Calculated properties

Calculations on a native Ti interstitial in ordered Hf0.5Ti0.5O2 (I4_1/a, #88) with r2SCAN with HSE06 band edges (remark: further charges may be stable) yield an E(+3/+4) - E_VBM of 3.19 eV, an E_CBM - E(+3/+4) of 1.78 eV, an E(+2/+3) - E_VBM of 3.40 eV, an E_CBM - E(+2/+3) of 1.57 eV, an E(+1/+2) - E_VBM of 3.80 eV and an E_CBM - E(+1/+2) of 1.17 eV.

With r2SCAN+rVV10, we obtain for the calcium bismuth bromide Ca3BiBr3 (Pm-3m, #221) an electric field gradient (EFG) V_zz at calcium nuclei of -4.33 ×10²¹ V/m², an EFG asymmetry (Ca) of 0.00, a magnitude of the Ca quadrupole coupling constant of 4.27 MHz, a Ca NQR frequency ν_NQR (highest line) of 0.916 MHz, an electric field gradient (EFG) V_zz at bismuth nuclei of 0.00 ×10²¹ V/m² and an electric field gradient (EFG) V_zz at bromine nuclei of -12.5 ×10²¹ V/m².

With r2SCAN meta-GGA, we obtain for the barium titanium palladium arsenide BaTiPdAs2 (I-4m2, #119) a C11 of 119 GPa, a C12 of 46.6 GPa, a C13 of 45.4 GPa, a C33 of 86.9 GPa, a C44 of 24.2 GPa and a C66 of 38.9 GPa.

With r2SCAN meta-GGA, we obtain for In replacing vanadium in uranium vanadium oxide UV2O6 (P-31m, #162) (1 out of 6) a net spin magnetic moment per cell of 10 μB and a maximum spin magnetic moment on a single atom of 1.080 μB.